At the r²SCAN with HSE06 band edges level, Ni on Sn's site in rutile SnO2 in P42/mnm shows a transition level above valence band (0/-1) of 1.99 eV, a transition level below conduction band (0/-1) of 0.85 eV and a transition level above valence band (-1/-2) of 2.55 eV.
According to RPA+ on HSE06's orbitals, In migration by the vacancy mechanism in GaN (wurtzite, on Ga's site, paired with a vacancy of Ga, charge -3) (remark: this method missed its lab check) has a migration barrier (within the (0 0 1) plane) of 2.16 eV.
At the TASK level, Ca2Cu2HfS5 in C2/m shows a computed band gap of 0.7 eV.
At the rVV10 level, a 2D sheet of monoclinic Hf2TiSe4Te2 in #12 (number of layers: 2) shows a cleavage energy of 0.4 J/m².
At the r2SCAN level, orthorhombic SrCaAgAu in #38 shows a shear modulus of 17.7 GPa, a Young's modulus of 46.2 GPa, a Poisson ratio of 0.31, a density of 6.37 g/cm³, a hydrostatic bulk modulus of 39.8 GPa and a universal anisotropy index of 0.25.
At the r²SCAN+rVV10 level, trigonal Ta3SI7 in #156 shows an electron density of states mass of 1.2 m_e, an effective density of conduction states at 300 K of 3.3e+19 per cm³, a distance to the next conduction band of 1.13 eV, a hole mass of 4.9 m_e, a hole density of states mass of 12 m_e and an effective density of valence states at 300 K of 1e+21 per cm³.
According to r2SCAN, V2SnC MAX phase has a density of 7.14 g/cm³, an energy above competing phases of 44 meV/atom, a cohesive energy of 5.44 eV/atom and a states at Fermi level of 0.56 per eV per atom.
At the PBEsol level, triclinic CdPbGePAs in #1 shows a density of states within about 0.4 eV of the Fermi level of 0.173 states/eV per atom and a highest zone-centre vibration of the computed cell of 304.6 cm⁻¹.
At the r2SCAN level, tetragonal Cr2MnPd9 in #123 shows a computed band gap of 0.0 eV.
At the r²SCAN+U+rVV10 shifted to the HSE06 gap level, trigonal RbYVBr6 in #163 shows a refractive index at long wavelengths of 1.76, an electronic permittivity of 3.08, a refractive index at 589 nm of 1.79, a birefringence at long wavelengths of 0.022, a birefringence at 589 nm of 0.026 and a Abbe number of 31.
At the r2SCAN level, monoclinic Zr36C18O12N in #12 (non-spin-polarized) shows a density of 6.77 g/cm³, a cohesive energy of 7.39 eV/atom and a states at Fermi level of 0.299 per eV per atom.
At the HSE06 level, 2H-CuAlO2 in P63/mmc shows a computed band gap of 3.5 eV.
At the PBEsol level, rhombohedral InTlF6 in #148 shows an energy of formation of -2.1 eV per atom.
At the r2SCAN level, tetragonal Pr9Ga4 in #87 shows an elastic constant (C11) of 66.8 GPa, an elastic constant (C12) of 43.4 GPa, an elastic constant (C13) of 27.7 GPa, an elastic constant (C33) of 70.2 GPa, an elastic constant (C44) of 24.4 GPa and an elastic constant (C66) of 29.8 GPa.
At the r²SCAN+rVV10 level, orthorhombic SrHgSiS4 in #34 shows a static permittivity of 14.
At the r²SCAN+rVV10 and r²SCAN level, Ba2MgBi2 in Cmc21 (remark: signs depend on the cell's orientation) shows a piezoelectric strain coefficient (d15) of -2.0 pC/N, a piezoelectric strain coefficient (d24) of -18.6 pC/N, a piezoelectric strain coefficient (d31) of -3.3 pC/N, a piezoelectric strain coefficient (d32) of -17.6 pC/N and a piezoelectric strain coefficient (d33) of 26.2 pC/N.
According to r2SCAN, cubic ScCo4Sn in #216 has a states at Fermi level with spin-orbit coupling of 0.96 per eV per atom.
At the r²SCAN+rVV10 level, C17H18ClNO in P-1 shows a volume of 9 Å³ per atom.
According to r²SCAN with HSE06 band edges, Vac_Be in tetragonal Cd3BeS4 in #121 (remark: further charges may be stable) has a unpaired electrons (charge +2) of 0.00, a unpaired electrons (charge 0) of 0.00, a unpaired electrons (charge -1) of 1 and a unpaired electrons (charge -2) of 0.00.
At the r2SCAN level, tetragonal Fe4PtAl5 in #123 shows a log moment slope with log volume of 2.61 and a hydrostatic bulk modulus of 119 GPa.
At the HSE06 level, SrCaAl4Pt2Pb2 in Amm2 shows a volume of 22 Å³ per atom.
At the r2SCAN level, orthorhombic CaAlO(BO3) in #37 shows an energy above hull of 10 meV/atom, a cohesive energy of 6.46 eV/atom and a density of 2.61 g/cm³.
At the r²SCAN+rVV10 level, amorphous Ta74Zr21Si5 oxide (remark: a learned potential made the glass; this method failed its lab check; its conductivities tend to be low) shows a Allen-Feldman thermal conductivity (600 K) of 0.806 W/(m K).
At the r²SCAN+rVV10 shifted to the HSE06 gap level, orthorhombic Cr2S2BrCl in #25 shows a computed onset above band gap of 0.01 eV, an onset of direct absorption at 10 per μm of 2.10 eV and an efficiency of an ideal solar cell 0.5 μm thick by direct absorption of 26.3 %.